Formula; Space group; Case; Functional; Remark; Result
CoRh2TiO6; R3; -; r2SCAN+U and HSE06; -; "elastic modulus c11 325 GPa; elastic modulus c12 174 GPa; elastic modulus c13 186 GPa; elastic modulus c33 276 GPa; elastic modulus c44 97.6 GPa; elastic modulus c14 -17.4 GPa"
Ge2SiS4; P21/c; electrons; r2SCAN with spin–orbit coupling; -; "thermoelectric power (TEP) at 600 K with doping of 1e+18 per cubic centimetre -708 μV/K; thermoelectric power (TEP) at 600 K with doping of 1e+19 per cubic centimetre -510 μV/K; thermoelectric power (TEP) at 600 K with doping of 1e+20 per cubic centimetre -313 μV/K; thermoelectric power (TEP) at 600 K with doping of 1e+21 per cubic centimetre -126 μV/K"
MnPt(110) (P4/mmm)/MgPd(110) (Pm-3m); -; -; r2SCAN+rVV10; -; "ideal work of separation 2.90 J/m^2; shortest distance across the interface 2.56 Å; contact potential difference V_CPD 0.53 eV"
Sc6Co5; Immm; -; DFT (r2SCAN); -; bulk modulus B 88 GPa
Li2PrNdTe4; P2/m; (31-1) facet; DFT (r2SCAN); 4f levels left out; surface ionization potential (IP) 4.98 eV
TlCuZn2Br6; C2/c; -; r2SCAN+rVV10; -; "Vzz at the Zn nucleus 3.92 ×10²¹ V/m²; asymmetry parameter η of the Zn EFG tensor 0.71; Zn quadrupolar coupling constant CQ (absolute value) 11.6 MHz; highest NQR transition frequency for Zn 3.21 MHz"
rhombohedral LaMnO3; -; -; r2SCAN+U; -; "lightness in the CIE L*a*b* color space 29; color coordinate a* 32; yellowness (b*) -15; metric chroma C*ab 35"
TaMoN(001) (P4/nmm)/ErNiSb(100) (F-43m); -; -; r2SCAN+rVV10; this method failed a lab check: work of separation; ideal work of separation 1.74 J/m^2
Na3RuO4; C2/m; -; DFT (r2SCAN); -; calculated energy band gap 1.30 eV
Ca2La2O5/GaN interface; -; -; r2SCAN with hybrid band edges; "a learned potential made the glass; this method failed a lab check: barrier for electrons"; electron barrier height 1.587 eV
hafnon (HfSiO4); -; -; DD-r2SCANH with spin-orbit coupling; -; excess of the smallest direct bandgap over the fundamental bandgap at the DD-r2SCANH level 0.40 eV
amorphous 30.5Bi2O3·25.8Ta2O5·43.8HfO2; -; -; r2SCAN+rVV10; a learned potential made the glass; "κ_min (Cahill-Pohl, 300 K) 0.68 W/mK; high-T Cahill-Watson-Pohl minimum thermal conductivity 0.72 W/mK; longitudinal acoustic (LA) sound velocity vLA 3.70 km s⁻¹; transverse speed of sound 1.97 km s⁻¹"
Y2ScAuN; P4/mmm; -; DFT (r2SCAN); -; "modulus of elasticity in shear 68.1 GPa; Young's modulus 169 GPa; ν 0.24; ρ_calc 7.25 g/cm³; bulk modulus B 106 GPa; universal anisotropy index A^U 0.11"
F-43m ZnTe(111)B on P-3m1 SrMg2Bi2(0001), fit 2; -; -; r2SCAN+rVV10 with HSE06 band edges; -; "valence-band offset (ZnTe minus SrMg2Bi2) -0.802 eV; conduction-band offset (ZnTe minus SrMg2Bi2) 0.668 eV"
Cu2SiS3(010) (Cc)/BaSnO3(110) (Pm-3m) heterointerface, fit 2; -; -; r2SCAN+rVV10 with HSE06 band edges; -; "valence-band offset (Cu2SiS3 minus BaSnO3) 2.35 eV; conduction-band offset (Cu2SiS3 minus BaSnO3) 2.27 eV"
Zr9Mo4Ni; P63/mmc; Mo–Zr antisite pair, charge: 0; DFT (r2SCAN); -; E_f (close antisite pair) 1.52 eV
Ca8Mg2Pt; C2/m; -; DFT (r2SCAN); -; "average Bader charge of Ca 1.11 e; average Bader charge of Mg -2.68 e; average Bader charge of Pt -3.53 e"
ordered TiMoS3.5Te0.5; P3m1; Bi substitutional on Ti (3-fold site), 1-in-8 replacement; HSE06+D3(BJ); doubtful; total magnetic moment per cell 1.411 μ_B
Rb2NaTaSe4; Fddd; -; r2SCAN+rVV10; -; "mean atoms-in-molecules (AIM) basin volume for Rb 32.4 Å3; mean atoms-in-molecules (AIM) basin volume for Na 9.4 Å3; mean atoms-in-molecules (AIM) basin volume for Ta 16.4 Å3; mean atoms-in-molecules (AIM) basin volume for Se 45.6 Å3"
ScGeTe3; P21/m; -; r2SCAN+D4; -; heat of formation -0.68 eV/atom
CdBeS2; P-4m2; -; DFT (r2SCAN); -; "me* (∥ ab) 0.26 m_0; electron mass parallel to the c-axis 0.28 m_0"
BaPd5Si12; C2/m; -; DFT (r2SCAN); -; heat of formation -0.27 eV/atom
La6Ga11TaO28; C2; -; DFT (r2SCAN); -; calculated energy band gap 4.25 eV
Cmcm ZrSi2(001) on P31c Si3N4(10-10); -; -; r2SCAN+rVV10; -; "shortest distance across the interface 1.71 Å; interface dipole barrier -1.96 eV"